First-principles data

Formula & Symmetry & Method & Mean bond length between the C site and its 4 nearest neighbours [angstrom] \\
\hline
monoclinic CSi4 & C2/m & r²SCAN & 1.972 \\